orthorhombic NbCr₃C₄ in #42
functional: DFT (r2SCAN)
volume of the conventional unit cell (Z = 4): 290.8 Å³
volume per atom: 9.088 Å³

Sr7Sc16TeSe32 in C2/m
functional: HSEsol
volume of the conventional unit cell (Z = 2): 2967 Å³
volume per atom: 26.49 Å³